Computed values

## ScNbCN in P-6m2, 2 + 2 superlattice
GGA-PBEsol results
density of states within about 0.4 eV of the Fermi level: 0.353 states/eV per atom

## Cu2ZnPbS4 in Ama2
r²SCAN results
density of states within about 0.4 eV of the Fermi level: 0.360 states/eV per atom

## Zr2Ni12Si7 in P-3, -3.6% biaxial strain in the (11-20) plane, other dimensions held
r²SCAN results
density of states within about 0.4 eV of the Fermi level: 0.453 states/eV per atom
energy relative to the unstrained cell: 47.40 meV/atom
mean in-plane stress, positive in tension: -18.82 GPa

## NbVW2 in F-43m, Fe_{W} center (next to 4 V and 4 W), 12.5% Fe
r2SCAN+rVV10 results
density of states within about 0.4 eV of the Fermi level: 0.677 states/eV per atom